| formula | symmetry | functional | unit cell volume (10 atoms) [Å³] |
|---|---|---|---|
| CsHgBr3 | P6_3/mmc | PET-MAD-S 1.6 (machine-learned potential) | 360.9 |